At the r²SCAN+rVV10 level, Mg5Ag5Sb (space group P3m1) shows a cell volume of 212.1 Å³ and a number of atoms in the cell of 11.
At the DFT-PBEsol level, SiSn (space group P63mc) shows a cell volume of 107.4 Å³, a number of formula units Z of 2 and a volume per atom of 26.86 Å³.
According to r²SCAN+U, NiLi₂RbF₆ (space group P1̄) has a cell volume of 255.6 Å³ and a number of formula units Z of 2.
According to PBEsol+D3(BJ), tetragonal MgCdTeSe (space group P4/mmm, no. 123) has a cell volume of 92.54 Å³ and a number of atoms in the cell of 4.
At the DFT-PBE level, hexagonal Ru$_6$BSi$_2$ (space group P$\bar{6}$2m, no. 189) shows a cell volume of 113.1 Å³ and a number of formula units Z of 1.
At the DFT (r2SCAN) level, orthorhombic MnRhAs$_2$ (space group Pmc2$_1$, no. 26) shows a cell volume of 127.2 Å³ and a number of atoms in the cell of 8.
According to DFT-PBEsol, tetragonal Pt$_6$PbAl (space group P4/mmm, no. 123) has a cell volume of 125.6 Å³ and a number of formula units Z of 1.
According to DFT (r2SCAN), Cs2U3PuO12 (space group R-3m) has a cell volume (hexagonal axes) of 1060 Å³ and a number of atoms in the cell of 54.
According to DFT-PBE, monoclinic ZnAl$_2$Se$_4$ (space group C2, no. 5) has a cell volume (Z = 2) of 348.1 Å³.
At the DFT-PBEsol level, tetragonal PbWO$_4$ (space group I4$_1$/amd, no. 141) shows a cell volume of 412.7 Å³ and a number of formula units Z of 4.
At the r²SCAN+rVV10 level, triclinic C$_{14}$H$_{18}$N$_2$O$_4$S (space group P$\bar{1}$, no. 2) shows a cell volume (Z = 2) of 678.6 Å³.
At the PET-OMat-S (machine-learned potential) level, rhombohedral GaIn$_6$P$_2$As$_5$ (space group R3m, no. 160) shows a cell volume (hexagonal axes) of 1171 Å³ and a number of atoms in the cell of 42.
According to DFT-PBEsol, orthorhombic CaFeNiSi$_2$ (space group F222, no. 22) has a cell volume of 884.2 Å³ and a number of formula units Z of 12.
According to r²SCAN+rVV10, monoclinic Si$_2$O$_3$(OH)$_2$ (space group C2, no. 5) has a cell volume (36 atoms) of 412.9 Å³.
At the r²SCAN+rVV10 level, tetragonal Rb$_2$NaTaS$_4$ (space group I$\bar{4}$2m, no. 121) shows a cell volume (Z = 2) of 449.9 Å³ and a volume per atom of 28.12 Å³.
According to DFT (r2SCAN), Co2Si-type Pd$_2$Sn has a cell volume (12 atoms) of 201.7 Å³ and a volume per atom of 16.81 Å³.
According to MACE-MPA-0 (machine-learned potential), tetragonal Ba$_2$BiNbO$_6$ (space group P4/mmm, no. 123) has a cell volume (Z = 1) of 163.8 Å³.
According to HSE06+D3, NaInS2 (space group Pmc21) has a cell volume of 205.0 Å³ and a number of formula units Z of 2.
According to r²SCAN+rVV10, Sb2SiTe5 (space group P1) has a cell volume (Z = 6) of 1543 Å³ and a volume per atom of 32.15 Å³.
At the vdW-DF3-opt2 level, rhombohedral RuB$_2$ (space group R$\bar{3}$m, no. 166) shows a cell volume (hexagonal axes, 9 atoms) of 80.10 Å³.
According to DFT-PBEsol, tetragonal LuSbO$_4$ (space group I4$_1$/a, no. 88) has a cell volume of 287.2 Å³ and a number of formula units Z of 4.
According to DFT (r2SCAN), orthorhombic CoTi$_2$WN$_5$ (space group Pmn2$_1$, no. 31) has a cell volume (Z = 2) of 178.4 Å³.
At the MACE-MPA-0 (machine-learned potential) level, Sc2Ni2Sn (space group P4/mbm) shows a cell volume (10 atoms) of 171.3 Å³ and a volume per atom of 17.13 Å³.
According to r²SCAN+rVV10, triclinic RbBiSn$_2$Cl$_8$ (space group P$\bar{1}$, no. 2) has a cell volume (Z = 1) of 373.6 Å³.